Crystal  Symmetry  Theory  Result
wurtzite zinc(II) oxide  -  rigid-ion Morse (force field)  unit cell volume (4 atoms) 46.52 Å³
trigonal CsLuO2  P-3m1, No. 164  HSE  cell volume V 71.56 Å³; number of formula units Z 1
cubic ordered BaTe0.75Se0.25  Im-3m, No. 229  HSE  volume of the unit cell (16 atoms) 578.6 Å³
Ni2Ir2Pt  I4/mmm  r²SCAN  unit cell volume 130.9 Å³; number of atoms in the cell 10
In2GaAlN4  P3m1  LAK  unit-cell volume 109.0 Å³; number of formula units Z 1
trigonal Mg6IrPd2  P-3m1, No. 164  SCAN+rVV10  volume of the conventional unit cell (9 atoms) 150.3 Å³; volume per atom 16.70 Å³
Ru2TiSb  I4/mmm  GGA-PBE  volume of the unit cell 125.8 Å³; number of formula units Z 2
monoclinic Ba2Fe2O5 (dibarium ferrite)  C2/c, No. 15  r²SCAN+rVV10  unit-cell volume 511.9 Å³; number of formula units Z 4
monoclinic LiRh6In5  P2/m, No. 10  r²SCAN  conventional cell volume (Z = 1) 191.5 Å³
KLi2PS4  I-42m  r²SCAN  unit cell volume (16 atoms) 342.9 Å³
cubic Ni (nickel)  Fm-3m, No. 225  GGA-PBE  cell volume V (4 atoms) 43.16 Å³
orthorhombic KCuCrO4F  Pna2_1, No. 33  r²SCAN  unit cell volume (Z = 8) 950.4 Å³